| compound | space group | functional | result |
|---|---|---|---|
| Cl2 F2 K1 Mn1 | P4/mmm, No. 123 | GGA-PBEsol | volume of the unit cell (Z = 1) 117.8 Å³; volume per atom 19.64 Å³ |
| Bi1 La1 O6 Sr2 | R-3, No. 148 | GGA-PBEsol | volume of the conventional unit cell (hexagonal axes, Z = 3) 479.0 Å³ |
| Ag1 Cu3 Ge2 S6 | P1, No. 1 | HSE | volume of the conventional unit cell 233.8 Å³; number of formula units Z 1; volume per atom 19.49 Å³ |
| NbNi3 | R-3m | SevenNet-l3i5 (machine-learned potential) | unit cell volume (hexagonal axes) 445.8 Å³; number of atoms in the cell 36 |
| H4 V2 Zr1 | I41/a, No. 88 | r²SCAN | cell volume 232.1 Å³; number of formula units Z 4 |
| Ru3 Ta1 W1 | Cmcm, No. 63 | PET-MAD-S 1.6 (machine-learned potential) | conventional cell volume (Z = 4) 306.7 Å³; volume per atom 15.33 Å³ |
| Ba2 Fe3 La1 O7 | Fmmm, No. 69 | PBE+U | unit cell volume 1548 Å³; number of formula units Z 8 |
| Ba1 Pb2 S3 | Imm2, No. 44 | r²SCAN+rVV10 | unit-cell volume (12 atoms) 344.6 Å³; volume per atom 28.72 Å³ |